Simulation summary

compound	symmetry	functional	result
SbGaN2	P-3m1	r2SCAN	unit cell volume 164.5 Å³; number of formula units Z 3; volume per atom 13.71 Å³
GeHfS2Te2	No. 164	r²SCAN+rVV10	unit cell volume (Z = 1) 146.0 Å³
Nb4Ag3Al6Si3	No. 25	PBEsol	unit cell volume (16 atoms) 252.6 Å³; volume per atom 15.79 Å³
Ba2AuSi	No. 160	PBEsol	unit cell volume (hexagonal axes, Z = 3) 445.4 Å³
A-type lutetium oxide	No. 164	PBE	unit cell volume (Z = 1) 63.41 Å³
Ta3Mo5	No. 69	BEEF-vdW	unit cell volume 533.8 Å³; number of formula units Z 4; volume per atom 16.68 Å³
Sr2ZrCl8	No. 15	r²SCAN+rVV10	unit cell volume 1283 Å³; number of formula units Z 4
CsRbK2ZnP2	R3m	LDA	unit cell volume (hexagonal axes, Z = 3) 731.5 Å³
TaSiCSn	No. 160	PBEsol	unit cell volume (hexagonal axes) 203.8 Å³; number of formula units Z 3; volume per atom 16.98 Å³
Ga2Si2O7	No. 14	HSE06	unit cell volume (22 atoms) 242.9 Å³
In3GaB2Sb6	No. 156	r2SCAN	unit cell volume 338.9 Å³; number of formula units Z 1; volume per atom 28.24 Å³
Bi2S2ICl	No. 156	HSE06+D3	unit cell volume (12 atoms) 373.2 Å³